## barium silver tin germanide BaAg2SnGe (space group I4mm)
DFT (r2SCAN) results
optical absorption per unit volume of a small spherical particle in water between 400 and 700 nm: 19 μm²/μm³
optical absorption per unit volume of a small spherical particle in water between 700 and 1350 nm: 11 μm²/μm³

## BaAu4Sn4 (space group C2/m)
DFT (r2SCAN) results
Ba 5p electron count per atom (filled states): 6.0
DOS-weighted average of E − EF over occupied Ba 5p states: -13.92 eV
Au 5d electron count per atom (filled states): 9.7
DOS-weighted average of E − EF over occupied Au 5d states: -4.91 eV
Sn 5s electron count per atom (filled states): 1.7
DOS-weighted average of E − EF over occupied Sn 5s states: -7.18 eV

## intermetallic MgRh6Cu (space group C2/m)
DFT (r2SCAN) results
remark: metallic, and in good metals electrons carry most of the heat
Pugh ratio (K/G): 2.18
longitudinal sound velocity: 5.78 km s⁻¹
S-wave velocity VS: 3.08 km s⁻¹
average acoustic velocity: 3.44 km s⁻¹
Debye temp.: 428 K
theoretical minimum κL: 1.2 W m⁻¹ K⁻¹

## A-type La2O3, interstitial As
r2SCAN with HSE06 band edges results
remark: further charges may be stable
zero-phonon line (ZPL) for hole capture at q = -3: 3.20 eV
full width at half maximum of the emission band at 300 K for hole capture at charge -3: 0.61 eV

## SrIrPdGaSn (space group P4/nmm)
DFT (r2SCAN) results
EFG Vzz (Sn): -5.87 ×10²¹ V/m²
electric field gradient asymmetry η at the tin nucleus: 0.00

## intermetallic Lu2Sn (space group P63/mmc)
DFT (r2SCAN) results
product of resistivity and electron mean free path along the c direction: 6.925 10⁻¹⁶ Ω m²

## intermetallic La2Co3Ni (space group R-3m)
DFT (r2SCAN) results
largest magnetic moment from the spin density integrated over an atomic sphere: 1.59 μB

## Bi2Ge3O9 (space group P63/m), Sb on Ge's site
r2SCAN with HSE06 band edges results
transition level ε(+/−) measured from the VBM: 2.42 eV
transition level ε(+/−) measured down from the CBM: 2.11 eV